Computed values

Within r2SCAN+U, tetragonal FeLaO4 (I4_1/amd, tetragonal) is found to have a volume of the conventional unit cell (24 atoms) of 360.7 Å³. CuHg2GaS4 (Fmm2) was studied in DFT-r2SCAN, where its unit-cell volume equals 707.4 Å³, its number of atoms in the cell equals 32 and its volume per atom equals 22.11 Å³. trigonal Cd2CaPSb (P3m1, trigonal) was studied in PET-MAD-S 1.6 (machine-learned potential), where its volume of the conventional unit cell (Z = 1) equals 127.7 Å³. Within r2SCAN+rVV10, monoclinic PtMoSe2Te2 (Cm, monoclinic) is found to have a unit-cell volume (12 atoms) of 283.6 Å³. orthorhombic GaZnF5 (Immm, orthorhombic) was studied in PET-MAD-S 1.6+D3(BJ) (machine-learned potential), where its unit cell volume (14 atoms) equals 172.5 Å³. VMn5Co4 (P4/mmm) was studied in DFT-PBEsol (remark: doubtful), where its cell volume V (Z = 1) equals 111.7 Å³. Within DFT-HSE06, cubic ScLiCs2Cl6 (Fm-3m, cubic) is found to have a cell volume V (40 atoms) of 1106 Å³. cubic Ga4Cr (Im-3m, cubic) was studied in PBE+rVV10L, where its unit-cell volume equals 179.0 Å³ and its number of atoms in the cell equals 10. Within DFT-PBEsol, orthorhombic CdBa2P2 (Cmc2_1, orthorhombic) is found to have a volume of the conventional unit cell (Z = 4) of 591.6 Å³ and a volume per atom of 29.58 Å³. Within DFT-r2SCAN, hexagonal lanthanum monohydride (LaH) (P6_3/mmc, hexagonal) is found to have a unit cell volume of 72.86 Å³ and a number of atoms in the cell of 4. tetragonal Sr2Sb2Te (I4/mmm, tetragonal) was studied in SevenNet-0 (machine-learned potential), where its conventional cell volume equals 347.4 Å³ and its number of formula units Z equals 2. Within DFT-r2SCAN, KSrPuO4 (Cm) is found to have a unit cell volume of 476.6 Å³ and a number of atoms in the cell of 28. Within vdW-DF-cx, InTi2C MAX phase is found to have a volume of the unit cell (8 atoms) of 117.8 Å³. cubic BePtSr (P2_13, cubic) was studied in DFT-r2SCAN, where its unit cell volume equals 251.9 Å³, its number of formula units Z equals 4 and its volume per atom equals 20.99 Å³. Within DFT-PBEsol, tetragonal Ti2Si3C5 (I-4m2, tetragonal) is found to have a volume of the conventional unit cell (Z = 2) of 226.5 Å³. zinc blende cadmium monosulfide was studied in PBEsol+D3(BJ), where its conventional cell volume (Z = 4) equals 191.4 Å³.